Computed values

When BaZnP14 [Pnma] is calculated with r2SCAN shifted to the HSE06 gap, the refractive index at 589 nm (along a) is 3.39, the refractive index at 589 nm (along b) is 3.60 and the refractive index at 589 nm (along c) is 3.56.
When ScNi3B2 [Imma] is calculated with r²SCAN, the mean Bader basin volume (Sc) is 9.9 Å³, the mean Bader basin volume (Ni) is 11.5 Å³ and the mean Bader basin volume (B) is 8.3 Å³.
We ran r2SCAN+U on Na4NiSeO6 [C2] and found that its net moment is 0.0 μB/atom.
We ran r²SCAN on CaNi6P4 [P-6m2] and found that its nearest neighbours (Ni–P) is 2.24 Å and its nearest neighbours (Ca–P) is 2.79 Å.
We ran r²SCAN on Y3Ir2AuIn3 [P-62m] and found that its states at the Fermi level is 0.75 per eV per atom.
We ran r²SCAN on Ti4AgC3 [P63/mmc] and found that its bulk modulus is 168 GPa.
When MnV2TeO7 [P-1] (at 300 K) is calculated with r2SCAN+U, the frequency below which heat is carried (50%) is 48 cm-1 and the frequency below which heat is carried (90%) is 132 cm-1.
We ran r2SCAN+rVV10 on AgNpBr6 [C2/m] and found that its electrons per atom (filled shells, Ag 4d) is 9.7, its band centre from the valence band top (filled shells, Ag 4d) is -3.43 eV, its electrons per atom (filled shells, Np 6d) is 2.2, its electrons per atom (filled shells, Np 5f) is 3.9, its band centre from the valence band top (filled shells, Np 5f) is -0.86 eV and its electrons per atom (filled shells, Br 4p) is 5.2.
When Li2SO4·H2O [P2_1] is calculated with HSE06, the calculated least direct gap is 7.70 eV and the calculated band gap with spin-orbit coupling is 7.70 eV.
When BaCaSb [P4/nmm] is calculated with PBEsol+D3(BJ), the energy of formation is -0.9 eV/atom.
We ran r²SCAN on AlSi3C3N [P3m1] and found that its energy above competing phases is 27 meV/atom.
We ran r²SCAN on La6Zn5Ga [Cmmm] and found that its nearest neighbours (La–Zn) is 3.22 Å and its nearest neighbours (La–Ga) is 3.24 Å.
When Ba2Ca2Bi2S [I4/mmm] is calculated with GW (G₀W₀@r2SCAN), the calculated band gap is 1.3 eV.
When Co4InO8 [C2/m] is calculated with r2SCAN+U, the largest spin moment within a sphere is 0.88 μB.
We ran HSE06 + SOC on electrons in the conduction band of ordered Mg0.25Cd0.25Zn0.5S [I-42m] and found that its highest power factor over relaxation time (300 K) is 1.9 ×10¹⁰ W/(m K² s), its highest power factor over relaxation time (600 K) is 5.2 ×10¹⁰ W/(m K² s) and its highest power factor over relaxation time (900 K) is 9.3 ×10¹⁰ W/(m K² s).
When C24H22Br6N4O2Pt [P-1] is calculated with r2SCAN+rVV10 shifted to the HSE06 gap, the onset of direct absorption at 1 per μm is 3.13 eV, the calculated onset above band gap is 0.18 eV, the onset of direct absorption at 10 per μm is 3.41 eV, the direct absorption at 589 nm is 0.00 per μm and the efficiency of an ideal solar cell 0.5 μm thick by direct absorption is 3.2 %.